DFT results

Compound	Symmetry	System	Theory	Remark	Result
tetragonal IrLaNaSr2	P4/mmm	-	BLYP	-	minimum optical phonon frequency ω_min at the Γ point (imaginary modes negative) 55.20 cm⁻¹
hexagonal MoSe6Te2W3	P-6m2	-	r²SCAN + SOC	The undoped crystal's own electrons and holes change the coefficient by 10 μV/K or more up to 10¹⁸ per cm³ at 600 K and up to 10¹⁹ at 900 K, and the second set's often at heavier doping and lower temperature too. Those values, of which some even have their sign reversed, hang on the gap, and on giving electrons and holes the same relaxation time. r2SCAN usually makes a gap too narrow. HSE06 gives these bands a gap of 1.08 eV	Seebeck coefficient S (undoped, DOS scattering, 600 K) -306 uV/K; Seebeck coefficient S (undoped, DOS scattering, 900 K) -214 uV/K
MoO3	Pbcn	-	DFT-r2SCAN	no self-trapped carrier was found	electron self-trapping energy 0.00 eV; E_ST (electron localised on a metal or metalloid) 0.00 eV
cubic Er6Zn23	Fm-3m	-	DFT-r2SCAN	-	Er 5d partial density of states at the Fermi level per eV per Er atom 0.72; Zn 3d partial density of states at the Fermi level per eV per Zn atom 0.008
hexagonal BaGa2Si2Sr	P6_3/mmc	-	DFT-r2SCAN	-	elastic tensor component C11 135 GPa; elastic tensor component C12 33.2 GPa; elastic tensor component C13 23.2 GPa; elastic tensor component C33 89.6 GPa; elastic tensor component C44 41.1 GPa
tetragonal AsFMgSr	P4/nmm	(100) facet, top layer AsFMgSr, then AsFMgSr, from the bulk band edges	DFT-HSE06	-	conduction band minimum below the vacuum level 2.10 eV
tetragonal AlAuMg2Se4	I-42m	free carriers (electrons)	r²SCAN + SOC	-	peak thermoelectric power factor per relaxation time at 300 K 1.7 ×10¹⁰ W/(m K² s); peak thermoelectric power factor per relaxation time at 600 K 4.6 ×10¹⁰ W/(m K² s); peak thermoelectric power factor per relaxation time at 900 K 8.3 ×10¹⁰ W/(m K² s)
triclinic C13H15BrNO5Re	P-1	-	r²SCAN+rVV10	-	energy above the convex hull 204 meV per atom; crystal binding energy relative to isolated atoms 4.90 eV per atom; mass density 2.34 g/cm3; E_form (SOC) -0.351 eV per atom